Computed values

Crystal	Space group	Functional	Result
monoclinic TaYb$_{2}$N$_{3}$	C2/c, #15	r2SCAN meta-GGA	ρ 10.58 g/cc; E$_{compound}$ − E$_{competing}$ phases 153 meV per atom; atomization energy per atom 5.86 eV per atom
tetragonal Ba$_{4}$Sb$_{2}$O	I4mm, #107	r2SCAN+rVV10	energy spacing of the two uppermost valence bands 0.00 eV
triclinic Al$_{5}$Ag$_{4}$	P$\bar{1}$, #2	HSE06 hybrid DFT	D(E) averaged from about 0.2 eV below to about 0.2 eV above E$_{F}$ 0.257 states/eV per atom
triclinic AgBaF$_{5}$	P$\bar{1}$, #2	r2SCAN meta-GGA	electron DOS effective mass 17 mₑ; effective density of states in the conduction band at 300 K 1.7e+21 per cm³; energy offset of the second conduction band from the first 0.02 eV; hole effective mass m$_{p}$* 4.1 mₑ; hole DOS mass m$_{dh}$ 7.9 mₑ; N$_{v}$ at 300 K 5.6e+20 per cm³